{"compound": "Ag₄CdS₇Si₂", "space_group": "Cc", "system": "Sm substituting for Cd (Sm_Cd), under the most favorable growth conditions for the defect", "method": "r²SCAN with HSE06 band edges", "formation energy E_f of the defect with charge +1 for a Fermi level at the top of the valence band [eV]": 0.07, "formation energy E_f of the defect with charge -1 for a Fermi level at the top of the valence band [eV]": 4.27}
{"compound": "Mg₄N₁₂P₆S", "space_group": "I-43m", "system": "native N interstitial (Nᵢ), under the most favorable growth conditions for the defect", "method": "r²SCAN with HSE06 band edges", "formation energy E_f of the defect with charge +1 for a Fermi level at the top of the valence band [eV]": 2.68, "formation energy E_f of the defect with charge 0 for a Fermi level at the top of the valence band [eV]": 4.45, "formation energy E_f of the defect with charge -1 for a Fermi level at the top of the valence band [eV]": 7.87, "formation energy E_f of the defect with charge -2 for a Fermi level at the top of the valence band [eV]": 13.86, "formation energy E_f of the defect with charge -3 for a Fermi level at the top of the valence band [eV]": 18.41}
{"compound": "ordered Ga₁.₇₅Al₀.₂₅O₃", "space_group": "P-1", "system": "Si substituting for Ga (Si_Ga), Wyckoff position 2i (0.09, 0.09, 0.7), at the chemical potential limit that most favours the defect", "method": "r²SCAN with HSE06 band edges", "formation energy E_f of the defect with charge +1 for a Fermi level at the top of the valence band [eV]": -3.15, "formation energy E_f of the defect with charge 0 for a Fermi level at the top of the valence band [eV]": 1.20}
{"compound": "Ba₂CaO₆W", "space_group": "I4/m", "system": "vanadium substituting for W, under the most favorable growth conditions for the defect", "method": "r²SCAN with HSE06 band edges", "remark": "further charges may be stable", "formation energy E_f of the defect with charge -1 for a Fermi level at the top of the valence band [eV]": 2.91, "formation energy E_f of the defect with charge -2 for a Fermi level at the top of the valence band [eV]": 6.65}